Simulation summary

Crystal & Space group & Theory & Result \\
\hline
In5As3Sb2 & R3m & DFT-PBE & unit-cell volume (hexagonal axes, 30 atoms) 970.4 Å³ \\
orthorhombic Cr$_2$O$_3$F & Pmn2$_1$ & DFT-r2SCAN & cell volume V 119.2 Å³; number of formula units Z 2; volume per atom 9.930 Å³ \\
rhombohedral CdAlPSe & R3m & DFT (LDA) & unit-cell volume (hexagonal axes) 278.3 Å³; number of atoms in the cell 12; volume per atom 23.19 Å³ \\
orthorhombic Mg$_3$PbH$_2$ & Cmcm & DFT-HSE06 & unit cell volume 386.2 Å³; number of atoms in the cell 24 \\
monoclinic Cu$_4$Mn$_7$O$_{16}$ & C2/m & DFT-HSE06 & unit cell volume (Z = 2) 563.8 Å³ \\
cubic NaBaCoH$_6$ & F$\bar{4}$3m & DFT-r2SCAN & unit cell volume 433.8 Å³; number of atoms in the cell 36 \\
Sb2Te3 & C2/m & r2SCAN+rVV10 & cell volume 665.8 Å³; number of formula units Z 4; volume per atom 33.29 Å³ \\
orthorhombic CdTiO$_3$ (cadmium titanate) & Pmc2$_1$ & DFT-r2SCAN & unit cell volume (Z = 4) 221.6 Å³ \\